Simulation summary

C-doped GaAs–20% GaP (doping level 10^19.2 cm⁻³) annealed at 375 °C after growth at 1000 °C in 10^−1.5 bar of hydrogen at anion share 0.8 by VASP (PBEsol) → decimal logarithm of the hole number density per cubic centimetre 19.18, thermal ionisation energy of the acceptor 0.0240 eV, solute supersaturation Δμ 1.43 eV
SnSe, doped with 10^20.03 cm⁻³ Na, grown at 500 °C with anion share 1 by VASP (PBEsol with hybrid band edges) → decimal logarithm of the hole number density per cubic centimetre 20.03, log10(compensating charge concentration [cm^-3]) 16.18, solute supersaturation Δμ -0.00893 eV
Be-doped BAs (10^20.4 cm⁻³) grown at 725 °C with an anion share of 0.6 by VASP (PBEsol) → decimal logarithm of the hole number density per cubic centimetre 20.40, thermal ionisation energy of the acceptor 0.0454 eV, log10(compensating charge concentration [cm^-3]) 13.09, solute supersaturation Δμ 0.421 eV
GaP with 20% GaAs, doped with 10^16.5 cm⁻³ Hg, grown at 725 °C with anion share 0.5 and 10^−1.5 bar of hydrogen, annealed at 375 °C by HSE (33% exact exchange) defect energies in mass action → decimal logarithm of the hole number density per cubic centimetre 16.39, solute supersaturation Δμ -0.00354 eV
CdTe doped to 10^18.3 atoms/cm³ with phosphorus and to 10^17 atoms/cm³ with chlorine (grown at 625 °C, anion share 0.8) by our DFT code (r2SCAN) → decimal logarithm of the hole number density per cubic centimetre 18.12, thermal ionisation energy of the acceptor 0.0498 eV, solute supersaturation Δμ 0.155 eV
germanium grown at 900 °C with indium and antimony doping concentrations of 10^18 and 10^19.8 cm⁻³ by VASP (PBEsol) → decimal logarithm of the hole number density per cubic centimetre 17.13, log10(compensating charge concentration [cm^-3]) 19.8, solid solubility as log10(atoms/cm³) 19.60, solute supersaturation Δμ 0.190 eV
crystal of CuInSe$_{2}$ grown at anion share 1, copper share 0.7 and a temperature of 600 °C, with lithium doping of 10^18 per cm³ by VASP (PBEsol) → decimal logarithm of the hole number density per cubic centimetre 20.89, thermal ionisation energy of the acceptor 0.0386 eV, log10(compensating charge concentration [cm^-3]) 20.02, solute supersaturation Δμ -0.676 eV
beryllium-doped BP with a dopant concentration of 10^19.6 cm⁻³, grown at 1100 °C with anion share 0.5 and a hydrogen partial pressure of 10^0 bar by VASP (PBEsol with hybrid band edges) → decimal logarithm of the hole number density per cubic centimetre 19.59, thermal ionisation energy of the acceptor 0.0792 eV, solid solubility as log10(atoms/cm³) 18.90, solute supersaturation Δμ 0.394 eV